Computed values

With DFT (r2SCAN), we obtain for a self-trapped electron in MgZn3Se4 (P-43m) (remark: no self-trapped carrier was found) a polaron stabilization energy of 0.00 eV.

With DFT (r2SCAN), we obtain for a self-trapped hole in Ca2Ge (Pnma) (remark: no self-trapped carrier was found) a polaron stabilization energy of 0.00 eV.